Computed values

TlEu2Br6 [No. 162] by HSE06 -> calculated Eg (one spin channel) 4.96 eV
K2Zn3AcF12 [No. 166] by HSE06 -> calculated Eg (one spin channel) 7.64 eV
CsMnZrSe3 [No. 63] by HSE06 -> calculated Eg (one spin channel) 1.66 eV
CuCo5Se8 [No. 216] by HSE06 -> calculated Eg (one spin channel) 1.42 eV
PtGaCrO6 [P42nm] by HSE06 -> calculated Eg (one spin channel) 3.13 eV